{"compound": "Al₂Pd", "space_group": "Fm3̄m", "method": "r2SCAN", "cell volume per atom [Å³ per atom]": 17.1}